Computed values

Task: estimate the PBEsol result for germanium on the selenium site in PbSe2 (lead selenide) (space group I4/mcm) (1 in 16).
Answer: substitution energy E_sub 1.27 eV

Q: What does r2SCAN give for La2MoO6 (lanthanum molybdenum oxide) (space group P2_1/c)?
A: The B0 is 77 GPa.

Q: What does r2SCAN give for LaIr2GaSi (lanthanum iridium gallium silicide) (space group P4/nmm)?
A: The interband imaginary permittivity ε″ at 0.5 eV is 28, the interband imaginary permittivity ε″ at 0.75 eV is 25, the interband imaginary permittivity ε″ at 1 eV is 24, the interband imaginary permittivity ε″ at 1.25 eV is 18, the interband imaginary permittivity ε″ at 1.5 eV is 22 and the interband imaginary permittivity ε″ at 2 eV is 15.

Q: What does r2SCAN+rVV10 give for K3BP2 (11-1) (space group C2/c) (terminated by K over P, from the bulk band edges)?
A: The surface electron affinity (EA) is 1.17 eV.

Task: estimate the r2SCAN result for CuTaS3 (space group Pnma).
Answer: ΔE_hull 0.0 meV per atom, atomization energy per atom 5.06 eV per atom, crystallographic density Dx 5.68 g/cc and formation energy with SOC -0.916 eV per atom

Q: What does r2SCAN give for the (010) surface of LaV3O9 (space group P21/m) (ending in O over V, from the bulk band edges)?
A: The surface ionization energy is 8.02 eV.

Q: What does r2SCAN give for Ca2AcNbO6 (calcium actinium niobium oxide) (space group Pc)?
A: The Nb–O nearest-neighbor distance is 1.98 Å, the Ca–O nearest-neighbor distance is 2.27 Å and the Ac–O nearest-neighbor distance is 2.46 Å.

Q: What does r2SCAN+rVV10 give for amorphous Si91Zr9 oxynitride with 50% N (remark: a learned potential made the glass; this method failed its lab check; its conductivities tend to be low)?
A: The thermal conductivity (Allen-Feldman, 100 K) is 0.415 W/(m K), the thermal conductivity (Allen-Feldman, 150 K) is 0.629 W/(m K), the thermal conductivity (Allen-Feldman, 200 K) is 0.790 W/(m K), the thermal conductivity (Allen-Feldman, 250 K) is 0.913 W/(m K), the thermal conductivity (Allen-Feldman, 400 K) is 1.14 W/(m K) and the thermal conductivity (Allen-Feldman, 500 K) is 1.22 W/(m K).

Q: What does r2SCAN give for Mg2CoAuN (magnesium cobalt gold nitride) (space group P4/mmm)?
A: The logarithmic derivative of the magnetic moment with respect to volume is 0.41 and the bulk modulus is 114 GPa.

Task: estimate the r2SCAN result for Ce2UTaN6 (cerium uranium tantalum nitride) (space group P2_1/c).
Answer: magnetic moment per atom 0.10 μB/atom

Q: What does r2SCAN+rVV10 give for CaSb3 (calcium antimonide) (space group P-1)?
A: The formation energy from the elements is -0.53 eV per atom.

Task: estimate the r2SCAN result for CdZn4Se5 (space group I-4m2) (remark: signs depend on the cell's orientation).
Answer: piezoelectric constant e15 -0.07 C/m² and piezoelectric constant e31 -0.03 C/m²